| Compound | Symmetry | Theory | Volume per atom [A^3/atom] |
|---|---|---|---|
| PdRu$_{3}$Zr$_{2}$Si$_{3}$ | No. 38 | PET-OMAD-S (machine-learned potential) | 14.9 |
| BePaCSb | No. 129 | DFT (r2SCAN) | 18.7 |